Calculated properties

According to HSE06, the sodium manganese chloride Na2Mn3Cl8 (R-3m, rhombohedral) has a calculated minimum direct band gap of 4.97 eV.
At the r2SCAN level, the (100) surface plane of Fe-Sn compound Fe7Sn8 (P2/m, monoclinic) (terminated by half a layer of Fe over Sn) shows a local magnetic moment of the topmost Fe atoms of 2.92 Bohr magnetons.
According to r2SCAN with HSE06 band edges, interstitial O in YVO4 (I41/amd) (in the growth that favours it most) has a formation energy at the VBM for charge state +2 of 1.37 eV, a formation energy at the VBM for charge state +1 of 1.41 eV, a formation energy at the VBM for charge state 0 of 2.48 eV, a formation energy at the VBM for charge state -1 of 5.88 eV and a formation energy at the VBM for charge state -2 of 9.03 eV.
At the r2SCAN level, the barium strontium magnesium fluoride Ba3SrMg4F16 (Cm, monoclinic) shows a m_n* at 13° to the bc-plane normal of 0.51 mₑ, an effective mass of electrons at an angle of 13° to the crystallographic c axis of 0.57 mₑ and an electron effective mass along b of 0.61 mₑ.
At the r2SCAN level, the magnesium cadmium zinc selenide MgCdZn2Se4 (I-42m, tetragonal) shows a mean atomic volume of 25 Å^3/atom.
At the r2SCAN+rVV10 with HSE06 band edges level, substitutional Fe on the Cd site in mercury cadmium sulfide HgCdS2 (Pmn21, orthorhombic) shows a ZPL (h⁺ capture at q = 0) of 0.93 eV, a relaxation energy E_rel (hole capture, initial charge 0) of 0.23 eV, a mean energy of the phonons coupled to hole capture by a centre of charge 0 of 30 meV, a Huang–Rhys factor (lower bound) for hole capture in the 0 charge state of 7.6, a classical barrier ΔE_b for non-radiative hole capture in the 0 charge state of 0.54 eV and a photoluminescence peak energy for radiative recombination of a valence-band hole with the defect in charge state 0 of 0.70 eV.
At the r2SCAN level, Y4AgAl12 (Im-3m) shows a volume-normalised absorption cross-section of a small spherical particle in water over 400–700 nm of 11 μm²/μm³ and a volume-normalised absorption cross-section of a small spherical particle in water over 700–1350 nm of 4.2 μm²/μm³.
At the HSE06 level, the rubidium lithium strontium chloride RbLiSrCl4 (P21/m, monoclinic) shows a calculated E_gap of 6.4 eV.
According to r2SCAN+U, MnCrV4O12 (P1) has a bulk modulus B of 69 GPa.
At the r2SCAN level, the Cu-Ag-Au compound CuAg12Au3 (P4/mmm, tetragonal) shows a formation enthalpy of 0.0 eV atom⁻¹.
At the r2SCAN level, a random solid solution of Al0.254Co0.746 (Fm-3m, cubic) shows a mean abs. μ_spin in Co spheres of 1.71 Bohr magnetons.
At the r2SCAN level, the Sc-Hf-Rh compound Sc5HfRh4 (P4/mmm, tetragonal) shows a 3d-projected local density of states at the Fermi level per eV per scandium atom of 0.42, a 5d-projected local density of states at the Fermi level per eV per hafnium atom of 1.10 and a 4d-projected local density of states at the Fermi level per eV per rhodium atom of 0.25.
According to MACE-MPA-0 (machine-learned potential), the V-Mn-Os compound V5MnOs4 (P4/mmm, tetragonal) has a mean atomic volume of 13 Å^3/atom.
According to HSE06+D3(BJ), the hafnium telluride Hf3Te2 (I4/mmm, tetragonal) (+1.5% biaxial strain in (001), no Poisson relaxation) has a lowest zone-center optical phonon frequency (negative if imaginary) of 67.43 cm-1.
According to r2SCAN, the Sc-Ir-Pd-Ga compound ScIrPdGa (F-43m, cubic) has a real dielectric function ε_1(633 nm) of -0.07 and an ε_2 at 633 nm of 10.
At the r2SCAN level, Ti3Zn3N (Fd-3m) shows a DOS at the Fermi level of 0.60 per eV per atom.
At the r2SCAN level, the lithium calcium hafnium fluoride Li2CaHfF8 (I-4, tetragonal) shows a √⟨u_c²⟩ of Li at 298 K of 0.131 Å, a u_rms of Li perpendicular to c at 298 K of 0.106 Å, a √⟨u_c²⟩ of Ca at 298 K of 0.079 Å, a u_rms of Ca perpendicular to c at 298 K of 0.090 Å, a √⟨u_c²⟩ of Hf at 298 K of 0.070 Å and a u_rms of Hf perpendicular to c at 298 K of 0.077 Å.
According to PBEsol on HSE06 bands, CB electrons in gallium aluminum arsenide Ga7AlAs8 (F-43m, cubic) has a 300 K drift mobility of 8700 cm²/Vs, a weighted mobility μ_w at 300 K of 170 cm²/Vs, a diffusion coefficient D at 300 K of 220 cm²/s, a transport relaxation time τ at 300 K of 390 fs, a relative contribution of the acoustic branches to electrical resistivity (nearest 5%) of 10 and a m*_cond(300 K) of 0.079 mₑ.
According to PBEsol, In2GaB2N5 (Cm) (remark: doubtful) has a directionally averaged hole effective mass (harmonic mean) of 1.126 mₑ.
At the HSE06+SOC level, holes in Ca3SiO5 (P63mc) shows a Seebeck coefficient (1e+18 cm⁻³ doping, 300 K) of 701 uV/K, a Seebeck coefficient (1e+19 cm⁻³ doping, 300 K) of 502 uV/K, a Seebeck coefficient (1e+20 cm⁻³ doping, 300 K) of 302 uV/K and a Seebeck coefficient (1e+21 cm⁻³ doping, 300 K) of 88 uV/K.
According to r2SCAN+rVV10, LaO(NO3) (Pcca) has a mean Bader basin volume V_Bader of La of 18.2 Å^3, a mean Bader basin volume V_Bader of N of 5.4 Å^3 and a mean Bader basin volume V_Bader of O of 13.2 Å^3.
According to HSE06, CuMgAs2O7 (P21/c) has a largest absolute integrated magnetization in any Cu atomic sphere of 0.78 Bohr magnetons.
At the r2SCAN level, the hafnium palladium antimonide HfPd5Sb (P4/mmm, tetragonal) shows a bulk modulus B of 155 GPa.
According to r2SCAN with HSE06 band edges, a Si vacancy defect in α-silicon nitride (P31c, trigonal) (6c site (0.08, 0.51, 0), most favorable growth conditions for this defect) (remark: further charges may be stable) has a formation energy at the VBM for charge state -2 of 12.86 eV, a formation energy at the VBM for charge state -3 of 16.42 eV and a formation energy at the VBM for charge state -4 of 20.49 eV.